Computed values

Crystal & Space group & Case & Method & Remark & Result \\
\hline
Fe5 Hf6 Ni1 & Immm & - & r2SCAN & - & Fermi-level density of states g(EF) in the presence of SOC 0.38 per eV per atom; cohesive energy Ec including the spin-orbit interaction 5.50 eV/atom \\
Ga1 Ge2 La4 & I-42d & - & r2SCAN & - & bare conduction-electron plasma energy Ep 1.67 eV; energy of the lowest-lying plasmon 12.97 eV; absorptance averaged over the solar spectrum in the opaque limit 49 %; luminous transmittance of a 10 nm thick film 29 %; hyperbolic bandwidth 0.00 eV; average imaginary part of the interband relative permittivity (800–2500 nm) 30 \\
Ca1 O4 Zn3 & Cm & N incorporated on the O sublattice, under growth conditions most conducive to the defect, on the 2a site at (0.31, 0, 0.29) & r2SCAN with HSE06 band edges & further charges may be stable & ΔEf(q = +3) with the Fermi energy at the VBM -0.58 eV; ΔEf(q = +2) with the Fermi energy at the VBM 0.41 eV; ΔEf(q = 0) with the Fermi energy at the VBM 2.21 eV; ΔEf(q = -1) with the Fermi energy at the VBM 3.98 eV \\
cubic TbMg(100) on a cubic GeTe(100) substrate & - & - & r2SCAN+rVV10 & this method failed a lab check: work of separation & ideal work of separation (W_sep) 2.83 J/m2 \\
Co1 Mn4 & I4/mmm & - & r2SCAN & - & volume 13 Å³ per atom \\
Ca3 Ir1 O6 & R-3 & - & r2SCAN & - & K0 115 GPa \\
Ti2 V1 W3 & P4/mmm & - & MACE-MPA-0 (machine-learned potential) & without LO-TO splitting & maximum zone-center phonon frequency (no LO-TO splitting) 241 cm^-1 \\
Y2Sc5N7 & Immm & Pb substituting for Y, 1 in 4 & HSE06 & - & computed widest DOS gap near the Fermi level EF 0.965 eV \\
Al2 O13 Si2 Ti2 Zr1 & P312 & - & r2SCAN & - & formation energy per atom -3.2 eV/atom \\
C14H22CuN4 & P-1 & at 0.5 GPa & M06-SX & - & largest local spin magnetic moment μ_spin 0.688 Bohr magnetons \\
Hg5S4Se & I4/mmm & - & HISS & - & computed energy band gap 0.0 eV \\
Ba1 F8 Na2 Np1 & I-4m2 & - & r2SCAN+U & - & magnetic moment 0.2 μB per atom \\